Simulation summary

r²SCAN gives Sn₂CuBa (#63) a zz component of the Ba electric-field-gradient tensor in its principal axis system of -3.02 ×10²¹ V/m², an asymmetry parameter η of the Ba EFG tensor of 0.55, a Ba quadrupolar coupling constant CQ (absolute value) of 17.2 MHz, a highest pure quadrupole resonance frequency of barium of 9.04 MHz, a zz component of the Cu electric-field-gradient tensor in its principal axis system of -0.93 ×10²¹ V/m² and an asymmetry parameter η of the Cu EFG tensor of 0.95.

r²SCAN gives NbTaZr (#74) a zz component of the Zr electric-field-gradient tensor in its principal axis system of 1.56 ×10²¹ V/m², an asymmetry parameter η of the Zr EFG tensor of 0.15, a Zr quadrupolar coupling constant CQ (absolute value) of 6.65 MHz, a highest pure quadrupole resonance frequency of zirconium of 1.99 MHz, a zz component of the Ta electric-field-gradient tensor in its principal axis system of -13.5 ×10²¹ V/m² and an asymmetry parameter η of the Ta EFG tensor of 0.01.